AlGaScY2N5 (space group Cm, #8) by PBEsol -> unit cell volume (20 atoms) 234.5 Å³, volume per atom 11.72 Å³
AlTi2Sb3 (space group P-4m2, #115) by r2SCAN -> unit cell volume 122.2 Å³, number of formula units Z 1
CsRbMg2As2 (space group P4mm) by r2SCAN -> unit cell volume 180.1 Å³, number of formula units Z 1
Ag5Au4Zn2 (space group P2/m) by r2SCAN -> unit cell volume 188.4 Å³, number of atoms in the cell 11
Ti2MoNbO8 (space group C222, #21) by PET-OMat-S (machine-learned potential) -> unit cell volume 309.4 Å³, number of atoms in the cell 24, volume per atom 12.89 Å³
Nb6CdSb (space group Pm-3) by r2SCAN -> unit cell volume 147.7 Å³, number of atoms in the cell 8
CaH2 (space group P42/mnm, #136) by SevenNet-l3i5 (machine-learned potential) -> unit cell volume 94.74 Å³, number of atoms in the cell 6
Mg2TiO4 (space group P-3m1) by r2SCAN+rVV10 -> unit cell volume 157.0 Å³, number of atoms in the cell 14
GaCuPt2 (space group Fm-3m, #225) by r2SCAN -> unit cell volume (16 atoms) 222.9 Å³, volume per atom 13.93 Å³
NiHf6As2 (space group P-62m, #189) by SevenNet-l3i5 (machine-learned potential) -> unit cell volume (Z = 1) 170.2 Å³, volume per atom 18.91 Å³
IrKF6 (space group R-3m, #166) by SevenNet-0 (machine-learned potential) -> unit cell volume (hexagonal axes) 386.8 Å³, number of atoms in the cell 24
Y2SrS4 (space group P2/m, #10) by WC -> unit cell volume (Z = 1) 183.1 Å³
Mo2Ti (space group P63/mmc, #194) by rMS-RPBEl -> unit cell volume (Z = 4) 201.9 Å³
CuNa2KO2 (space group I4/mmm, #139) by GAM -> unit cell volume (12 atoms) 210.2 Å³
Cu2ZrMg (space group Fm-3m, #225) by PBE -> unit cell volume 261.3 Å³, number of atoms in the cell 16
Ag4Pt7 (space group C2/m, #12) by r2SCAN -> unit cell volume (Z = 2) 348.9 Å³, volume per atom 15.86 Å³
PtYGe (space group P63mc, #186) by BEEF-vdW -> unit cell volume (6 atoms) 121.1 Å³
TaTiTbO6 (space group Pmn21, #31) by HSE06 -> unit cell volume 422.3 Å³, number of formula units Z 4
PdSrN (space group P42/mmc, #131) by rev-vdW-DF2 -> unit cell volume 112.0 Å³, number of formula units Z 2
As2Se3 (space group C2/m) by PET-OMAD-S+D3(BJ) (machine-learned potential) -> unit cell volume (20 atoms) 425.4 Å³, volume per atom 21.27 Å³
Ti2NiTe5 (space group P-3m1, #164) by r2SCAN+rVV10 -> unit cell volume 415.8 Å³, number of atoms in the cell 16
Pd2CaGe2 (space group I4/mmm, #139) by LDA -> unit cell volume (Z = 2) 178.2 Å³, volume per atom 17.82 Å³
Mg3Y3PtAgAl (space group P-6) by BEEF-vdW -> unit cell volume 208.5 Å³, number of atoms in the cell 9
Sc3Sn (space group Pm-3m) by PET-OMat-S (machine-learned potential) -> unit cell volume (Z = 1) 91.95 Å³
NbTaHf (space group P3m1, #156) by MACE-MPA-0 (machine-learned potential) -> unit cell volume 58.51 Å³, number of formula units Z 1
L12 Ir3Nb by vdW-DF2 -> unit cell volume 64.64 Å³, number of formula units Z 1
Bi3Lu4 (space group I-43d, #220) by r2SCAN -> unit cell volume (28 atoms) 776.4 Å³, volume per atom 27.73 Å³
fcc Ir (space group Fm-3m, #225) by optB86b-vdW -> unit cell volume 57.20 Å³, number of atoms in the cell 4
Er3DyNa4Se8 (space group R-3m, #166) by r2SCAN+rVV10 -> unit cell volume (hexagonal axes) 1184 Å³, number of atoms in the cell 48
Ga2SeS (space group C2/m, #12) by HSE06+D3 -> unit cell volume 379.2 Å³, number of atoms in the cell 16
PtNi5Fe4V2 (space group I4mm, #107) by PBEsol -> unit cell volume 273.8 Å³, number of formula units Z 2, volume per atom 11.41 Å³
Ba2NaO6At (space group Fm-3m, #225) by PET-MAD-S 1.6 (machine-learned potential) -> unit cell volume 610.7 Å³, number of atoms in the cell 40